Simulation summary

Q: What does DFT-r2SCAN give for trigonal NTaV (space group P3m1)?
A: The cell parameter a is 2.991 Å and the lattice parameter c is 4.637 Å.

Task: estimate the r2SCAN+rVV10 result for orthorhombic LaS3Y (space group Pnma).
Answer: highest phonon frequency ω_max 367 cm-1, frequency of the highest longitudinal optical (LO) mode at the Γ point 367 cm-1, mean phonon frequency 181 cm-1, Debye temperature from the mean phonon frequency 347 K, largest gap in the vibrational density of states (VDOS) 18 cm-1 and zero-point energy correction 33.7 meV/atom

Q: What does DFT-r2SCAN give for orthorhombic AgNb14O36 (space group Immm)?
A: The main component Vzz of the EFG tensor at Ag is 4.52 ×10²¹ V/m² and the Ag-site field-gradient asymmetry parameter is 0.30.

Q: What does r2SCAN+rVV10 with HSE06 band edges give for O_Se in alpha-As2Se3 (Wyckoff position 4e (0.13, 0.62, 0.6), at the chemical potential limit most favorable to the defect)?
A: The energy of defect formation with the Fermi level at the gap centre is 0.37 eV.

Q: What does r2SCAN+rVV10 give for monoclinic C16H30N2O4 (space group C2)?
A: The elastic stiffness constant C11 is 16.2 GPa, the elastic stiffness constant C12 is 9.4 GPa, the elastic stiffness constant C13 is 5.0 GPa, the elastic stiffness constant C22 is 13.3 GPa, the elastic stiffness constant C23 is 7.1 GPa and the elastic stiffness constant C33 is 27.7 GPa.

Q: What does vdW-DF-C09 give for MgPd2Zn3 (space group P6/mmm) (remark: without LO-TO splitting)?
A: The top zone-centre optical mode is 357 cm-1.

Task: estimate the r2SCAN+rVV10 result for orthorhombic CsSe3TbZn (space group Cmcm).
Answer: per-axis rms displacement of Cs atoms from equilibrium at 0 K 0.049 Å, per-axis rms displacement of Tb atoms from equilibrium at 0 K 0.037 Å, per-axis rms displacement of Zn atoms from equilibrium at 0 K 0.049 Å and per-axis rms displacement of Se atoms from equilibrium at 0 K 0.043 Å

Q: What does r2SCAN+rVV10 with HSE06 band edges give for the interface between Mo (110) and BeAl2O4 (100)?
A: The Ec − EF at the interface is 4.30 eV.

Q: What does DFT-r2SCAN give for Ti12IrIn3 (space group P4/mmm)?
A: The density is 6.43 g/cm3.

Task: estimate the DFT-r2SCAN result for orthorhombic Co2InY2 (space group Immm).
Answer: In 5p orbital occupancy per atom 2.6 and centre of gravity of the occupied In 5p states with respect to the Fermi energy -2.14 eV

Task: estimate the DFT-r2SCAN result for orthorhombic Hf3Ir5 (space group Cmmm).
Answer: DOS(EF) (with SOC) 0.44 per eV per atom and cohesion energy calculated with SO coupling 7.19 eV per atom

Task: estimate the r2SCAN+U result for tetragonal GaMoO6Sn (space group P4_2nm).
Answer: effective mass of electrons 2.30 mₑ

Task: estimate the r2SCAN+U, with independent particles result for orthorhombic MoO4Rh (space group Cmmm).
Answer: film k at 365 nm 1.30 and index of refraction of the film at 365 nm 2.61

Task: estimate the DFT-r2SCAN result for tetragonal CoCrNi2 (space group I-4m2).
Answer: magnetic moment 0.15 μB/atom

Task: estimate the r2SCAN+U result for Ni3PdO6 (space group R3).
Answer: Pugh's ratio B/G 2.17, longitudinal acoustic velocity 7.14 km/s, S-wave velocity VS 3.82 km/s, vm 4.26 km/s, Debye temp. 595 K and minimum lattice thermal conductivity 1.8 W/m·K

Task: estimate the DFT-r2SCAN result for tetragonal AuFePd (space group I4mm).
Answer: DOS(EF) (with SOC) 0.74 per eV per atom

Task: estimate the r2SCAN+rVV10 with HSE06 band edges result for Se on Cd's site in Cd2TeSe (space group P-4m2) (remark: further charges may be stable).
Answer: (+1/0) thermodynamic transition level above the valence band edge 0.17 eV and donor ionization energy (+1/0) 1.19 eV

Q: What does DFT-r2SCAN give for La4PtS7 (space group C2/m)?
A: The ωp is 2.13 eV, the root-mean-square Fermi velocity is 4.56 ×10⁵ m/s, the figure of merit ρ0λ is 63.4 ×10⁻¹⁶ Ω m², the lowest free-carrier plasma energy is 0.14 eV, the maximum Drude plasma frequency is 3.69 eV and the product of bulk resistivity and mean free path (ρ0λ) along the optimal axis is 21.5 ×10⁻¹⁶ Ω m².

Task: estimate the DFT-r2SCAN result for monoclinic CoRuY4 (space group C2/c).
Answer: ωp 2.09 eV, root-mean-square Fermi velocity 2.37 ×10⁵ m/s, figure of merit ρ0λ 29.5 ×10⁻¹⁶ Ω m², lowest free-carrier plasma energy 1.76 eV, maximum Drude plasma frequency 2.38 eV and product of bulk resistivity and mean free path (ρ0λ) along the optimal axis 23.1 ×10⁻¹⁶ Ω m²

Q: What does DFT-r2SCAN give for rhombohedral Au4CaInMg2 (space group R-3m)?
A: The ωp is 6.17 eV, the root-mean-square Fermi velocity is 9.64 ×10⁵ m/s, the figure of merit ρ0λ is 12.9 ×10⁻¹⁶ Ω m², the lowest free-carrier plasma energy is 6.03 eV, the maximum Drude plasma frequency is 6.23 eV and the product of bulk resistivity and mean free path (ρ0λ) along the optimal axis is 12.6 ×10⁻¹⁶ Ω m².

Q: What does r2SCAN+U and HSE06 give for V2O3 (space group P-1)?
A: The highest polar longitudinal optical phonon frequency is 820 cm-1.

Q: What does r2SCAN+U ΔSCF, scaled to measurement give for orthorhombic KLuSe3Zn (space group Cmcm)?
A: The est. first 4f-to-5d transition energy of Ce(III) in absorption is 2.74 eV.

Q: What does DFT-r2SCAN give for monoclinic C4La2Ni2PtSc (space group P2_1/c)?
A: The volume is 15.4 Å^3/atom.

Q: What does DFT-r2SCAN give for hexagonal RhSe2Zr6 (space group P-62m)?
A: The mean Bader charge on zirconium atoms is 0.93 e, the mean Bader charge on rhodium atoms is -2.32 e and the mean Bader charge on selenium atoms is -1.64 e.